When the (110) surface of CsH2AsO4 (Fdd2) is calculated with r²SCAN+rVV10, the surface energy γ is 0.31 J m-2.

We ran r²SCAN+rVV10 on a (1 1 1̄)-oriented monoclinic Zn₂Si₂AsP₃ surface (#5) and found that its surface energy γ is 1.07 J m-2.

When the (101) surface of LaRuSi3 (I4mm) is calculated with r2SCAN, the surface energy γ is 1.51 J m-2.

When the (041) surface of CaCu6Ge2 (Cmcm) is calculated with r2SCAN, the surface energy γ is 1.07 J m-2.

We ran r2SCAN on a (1 0 0)-oriented orthorhombic NbPtSi surface (#62) (terminated by Nb over Pt) and found that its surface energy γ is 2.44 J m-2.

When a (0 0 1)-oriented orthorhombic Tl₂In₂SeS₃ surface (#42) is calculated with r²SCAN+rVV10, the surface energy γ is 0.30 J m-2.

We ran r2SCAN on the (001) surface of LaHf2Ir2 (I4/mmm) and found that its surface energy γ is 1.42 J m-2.

We ran r2SCAN on the (01-11) surface of silver subfluoride (Ag2F) (P-3m1) and found that its surface energy γ is 0.61 J m-2.

When a (0 0 1)-oriented tetragonal BaSc₂O₂ surface (#139) is calculated with r²SCAN+rVV10, the surface energy γ is 0.76 J m-2.

We ran r2SCAN on a (1 0 0)-oriented monoclinic Al₃GeCN₃ surface (#6) and found that its surface energy γ is 2.86 J m-2.

We ran r²SCAN+rVV10 on a (1 0 1)-oriented tetragonal In₂BiAs surface (#122) and found that its surface energy γ is 0.64 J m-2.

We ran r²SCAN+rVV10 on a (101̄1)-oriented hexagonal Bi₃OTe₃ surface (#176) and found that its surface energy γ is 0.32 J m-2.

When a (0 0 1)-oriented monoclinic BaIn₂F₈ surface (#12) is calculated with r2SCAN, the surface energy γ is 0.53 J m-2.

We ran r2SCAN on a (101̄7)-oriented rhombohedral La₅Sb₄S surface (#166) and found that its surface energy γ is 0.65 J m-2.

We ran PBEsol on the (111) surface of V3Zn3C (Fd-3m) and found that its surface energy γ is 2.33 J m-2.

We ran r2SCAN on a (112̄0)-oriented rhombohedral Pd₂Te₃ surface (#166) (t_film = 8.1 Å) and found that its surface energy γ is 0.61 J m-2.